Simulation summary

Within r2SCAN, TiVCr [#107] is found to have a ρλ figure of merit along the worst transport axis of 23.5 ×10⁻¹⁶ Ω m².